First-principles data

We ran r²SCAN+rVV10 on K6AlSb3 (space group P21/m) and found that its energy above the convex hull is 0.0 meV atom⁻¹, its energy of cohesion is 2.35 eV per atom, its crystal density is 2.89 g/cm3 and its ΔHf (incl. SOC) is -0.579 eV per atom.
When cubic HfS2 (space group Fd-3m, no. 227) (for T = 300 K) is calculated with DFT (r2SCAN), the phonon frequency below which 50% of the heat is carried for a grain size of 100 nm is 45 cm^-1 and the phonon frequency below which 90% of the heat is carried for a grain size of 100 nm is 86 cm^-1.
We ran DFT (r2SCAN) on tetragonal URh2O6 (space group P4_2/mnm, no. 136) and found that its conduction-band effective mass parallel to the ab plane is 15 m0.
We ran DFT (r2SCAN) on hexagonal InZn3Pd2 (space group P6/mmm, no. 191) and found that its zz component of the Pd electric-field-gradient tensor in its principal axis system is 1.30 ×10²¹ V/m², its EFG asymmetry parameter η at the Pd site is 0.00, its abs(CQ) for Pd is 20.7 MHz, its highest Pd NQR frequency is 6.21 MHz, its zz component of the Zn electric-field-gradient tensor in its principal axis system is 8.34 ×10²¹ V/m² and its EFG asymmetry parameter η at the Zn site is 0.04.
We ran r²SCAN+rVV10 on tetragonal PrRbTe4 (001) (space group P4/nbm, no. 125) (top layer a half-occupied layer of Rb, then 2 Te) (remark: The ionisation energy lies outside the usual range, so it may be wrong) and found that its E_surf is 0.4 J m⁻².
We ran DFT (r2SCAN) on orthorhombic ZrSc3P4 (space group Cmmm, no. 65) and found that its Fermi-level density of states is 0.21 per eV per atom.
When monoclinic C14H9N3O3 (space group P2_1, no. 4) is calculated with hybrid DFT (HSE06), the theoretical direct gap Eg^dir is 3.13 eV and the theoretical band gap including spin-orbit coupling is 3.03 eV.
We ran r²SCAN+rVV10 on P-3m1 Sb2Te(0001) on Fm-3m Cs2PbCl6(111) and found that its minimum interfacial distance is 3.36 angstrom and its potential step due to the interface dipole is -1.61 eV.
When monoclinic Al3Mn4W2C3 (space group C2/c, no. 15) is calculated with DFT (r2SCAN), the NN W–C separation is 2.01 angstrom, the NN Mn–C separation is 2.02 angstrom and the NN Mn–Al separation is 2.73 angstrom.
We ran DFT (r2SCAN) on monoclinic AuMoV (space group C2/m, no. 12) and found that its NN V–Mo separation is 2.64 angstrom and its first-neighbor distance r(Au–Au) is 2.74 angstrom.
When chalcopyrite ZnGeAs2 is calculated with r²SCAN+rVV10, the shear modulus μ is 44 GPa and the Young's modulus is 110 GPa.
We ran r²SCAN+rVV10 on BaTe2 (100) on a SrO (100) substrate and found that its work of separation W_sep is 0.40 J m⁻², its minimum interfacial distance is 2.26 angstrom and its potential step due to the interface dipole is 1.58 eV.
We ran PET-OMat-S (machine-learned potential) on Ti3Cu4 (space group I4/mmm) (+2% biaxial strain in the (001) plane) and found that its E(ε) − E(0) is 7.105 meV atom⁻¹ and its average in-plane normal stress (+ tensile, − compressive) is 3.987 GPa.
We ran hybrid DFT (HSE06) on Mg on Al's site in Ga7AlO12 (space group P-1) (remark: further charges may be stable) and found that its (0/-1) charge transition level above the VBM is 0.69 eV and its (0/-1) charge transition level below the CBM is 3.69 eV.
We ran DFT (r2SCAN) on monoclinic CsSb2F7 (space group C2/c, no. 15) and found that its VB1–VB2 splitting is 0.15 eV.
We ran HSE06 + spin-orbit coupling on holes in monoclinic C12H18BaN8O10 (space group C2, no. 5) and found that its Seebeck coefficient S at T = 900 K and doping concentration 1e+18 cm⁻³ is 757 μV/K, its Seebeck coefficient S at T = 900 K and doping concentration 1e+19 cm⁻³ is 559 μV/K, its Seebeck coefficient S at T = 900 K and doping concentration 1e+20 cm⁻³ is 359 μV/K and its Seebeck coefficient S at T = 900 K and doping concentration 1e+21 cm⁻³ is 151 μV/K.